Calculated properties

Crystal & Symmetry & Functional & Result \\
\hline
B$_{3}$PAsSb & P3m1 & PBEsol+D3(BJ) & cell volume 83.52 Å³; number of formula units Z 1 \\
MgBaAs$_{2}$ & P$\bar{6}$m2 & PBEsol & unit cell volume 109.6 Å³; number of formula units Z 1 \\
CdKRbO$_{2}$ & I4mm & MACE-MPA-0 (machine-learned potential) & volume of the unit cell (Z = 2) 245.5 Å³; volume per atom 24.55 Å³ \\
TaNbC$_{2}$ & R$\bar{3}$m & r2SCAN+SOC & cell volume (hexagonal axes) 134.1 Å³; number of formula units Z 3; volume per atom 11.18 Å³ \\